DFT results

compound & symmetry & case & method & band gap by G0W0 from r2SCAN with spin-orbit coupling [eV] & splitting of the conduction edge between the spins by G0W0 from r2SCAN with spin-orbit coupling [eV] & margin from the conduction edge up to the lowest empty d level by G0W0 from r2SCAN with spin-orbit coupling [eV] \\
\hline
Mg$_{3}$NiO$_{4}$ & R-3m, No. 166 & start: r²SCAN & spin-polarised G₀W₀@r²SCAN (with r²SCAN+U's spin-orbit coupling added) & 5.39 & 0.08 & 0.18 \\